Calculations on La6CdIn (R32) with r²SCAN yield a volume of the conventional unit cell (hexagonal axes) of 782.2 Å³ and a number of atoms in the cell of 24.
Calculations on MoRh3Zn2 (P4/mmm) with DFT-LDA yield a volume of the unit cell of 79.51 Å³ and a number of formula units Z of 1.
With mBEEF, we obtain for MoCo2Al3 (P4/mmm) a cell volume (6 atoms) of 74.23 Å³.
With r²SCAN, we obtain for Mg4Al4Si3 (Immm) a cell volume V of 398.6 Å³, a number of atoms in the cell of 22 and a volume per atom of 18.12 Å³.
Calculations on Cu3BS4 (I-42m) with r²SCAN yield a cell volume V (16 atoms) of 250.8 Å³ and a volume per atom of 15.68 Å³.
With PET-OMAD-S (machine-learned potential), we obtain for LaSH (P-6m2) a volume of the conventional unit cell (Z = 1) of 53.31 Å³.
Calculations on BaZrP2O8 (P-3m1) with r²SCAN yield a unit cell volume of 181.8 Å³ and a number of atoms in the cell of 12.
With r2SCAN+U, we obtain for Co2(TeO3)F2 (Pnma) a cell volume V of 402.9 Å³ and a number of atoms in the cell of 32.
Calculations on MoO2Cl2 (Cc) with r2SCAN+D4 yield a unit cell volume of 423.4 Å³ and a number of atoms in the cell of 20.
With HSE, we obtain for Ba2YTaO6 (C2/m) a unit cell volume of 300.0 Å³ and a number of atoms in the cell of 20.
With rev-vdW-DF2, we obtain for NbWSe5 (P2_1/m) a cell volume of 304.2 Å³ and a number of atoms in the cell of 14.
Calculations on Ba2SnTiO6 (P4mm) with rigid-ion Morse (force field) (remark: doubtful) yield a cell volume V (10 atoms) of 134.2 Å³.
Calculations on SnSi4Ge5 (I-4m2) with SCAN yield a cell volume of 452.9 Å³ and a number of atoms in the cell of 20.
With HSE, we obtain for CsGeSbCl6 (P312) a unit cell volume of 326.9 Å³ and a number of formula units Z of 1.
Calculations on V2CuAl5 (P4/mmm) with r²SCAN yield a unit cell volume (8 atoms) of 114.2 Å³.
Calculations on NiCu4Sn (Pmmn) with r²SCAN yield a unit cell volume (12 atoms) of 154.3 Å³.
With r²SCAN, we obtain for NdMg2Si2 (P4/mmm) a volume of the conventional unit cell of 105.0 Å³ and a number of atoms in the cell of 5.
Calculations on rock-salt AlAs with PET-OMAD-S (machine-learned potential) yield a unit-cell volume (Z = 4) of 144.1 Å³.
With vdW-DF-cx, we obtain for AgAsSe2 (R-3m) a volume of the unit cell (hexagonal axes, Z = 3) of 250.7 Å³.
Calculations on MgAs2 (Pna2_1) with MS2 yield a conventional cell volume (12 atoms) of 321.9 Å³.
Calculations on PtGe (F-43m) with GGA-PBEsol yield a cell volume V of 170.9 Å³ and a number of formula units Z of 4.
With HSEsol, we obtain for Sr3BiO3Br3 (Pmm2) a cell volume (10 atoms) of 240.0 Å³ and a volume per atom of 24.00 Å³.
With r2SCAN+U, we obtain for Cu3MnInSnO6 (C2) a unit cell volume of 318.0 Å³, a number of formula units Z of 2 and a volume per atom of 13.25 Å³.
With HSE, we obtain for Zn2Ga2O5 (R3m) a unit-cell volume (hexagonal axes) of 295.1 Å³ and a number of formula units Z of 3.